DFT results

[HSE06+SOC] GaN–AlN heterointerface (substrate: AlN(0001)): electron barrier from the first layer into the second = 1.418 eV, calculated first layer's gap = 3.325 eV, calculated second layer's gap = 5.636 eV [measured: the interface of GaN with AlN: conduction band offset 2.05 eV (in size, (0001) face)]